DFT results

crystal	space group	functional	L* value	CIELAB red-green coordinate a*	CIE b*	colour coordinate C* (CIELAB)
rhodium palladium copper antimonide RhPdCuSb	#216	r²SCAN	72	4	10	11
Mo5Re24 intermetallic	#217	r²SCAN	82	0.00	3	3